With isotropic Eliashberg theory in r2SCAN, we obtain for AuCu3-type In$_{3}$Sc a superconducting critical temperature T$_{c}$ (isotropic Migdal–Eliashberg, r2SCAN) of 1.2 K. With isotropic Eliashberg theory in r2SCAN, we obtain for ordered Hf$_{0.5}$Zr$_{0.5}$N in #123 a superconducting critical temperature T$_{c}$ (isotropic Migdal–Eliashberg, r2SCAN) of 13.4 K.